Calculated properties

## FeVO4 (I41md)
r2SCAN+U results
maximum altermagnetic spin splitting: 0.62 eV
average altermagnetic spin splitting: 0.106 eV
energy of the lowest non-altermagnetic order relative to the lowest altermagnetic order: 8.5 meV per magnetic atom